PBEsol+DMFT gives monoclinic CaNi₃ZnAl (P2/m, No. 10) a highest long-lived on-site d-electron moment in the paramagnetic (PM) phase of 0.087 Bohr magnetons, an instantaneous d-shell moment (maximum over sites) of 0.964 Bohr magnetons and a quasi-particle mass in units of the bare band mass of 1.288.
PBEsol+DMFT gives rhombohedral RuPt₂AgAu₄ (R3̄m, No. 166) a highest long-lived on-site d-electron moment in the paramagnetic (PM) phase of 1.223 Bohr magnetons, an instantaneous d-shell moment (maximum over sites) of 1.905 Bohr magnetons and a quasi-particle mass in units of the bare band mass of 1.877.